formula, symmetry, method, remark, energy of the lowest plasmon for the best-conducting or the mean polarisation [eV]
tetragonal Ta5S2, I4/mmm, "r2SCAN, for the best-conducting or the mean polarisation", above a zero of ε1 at 2.81 eV that is too damped to count, 22.64
tetragonal Au2Pt2Mg7, I4/mmm, "r2SCAN, for the best-conducting or the mean polarisation", -, 9.08
tetragonal InMg5As, P4/mmm, "r2SCAN+rVV10, for the best-conducting or the mean polarisation", -, 12.34
tetragonal Zr12CrAlN16, P4/mmm, "r2SCAN, for the best-conducting or the mean polarisation", -, 1.93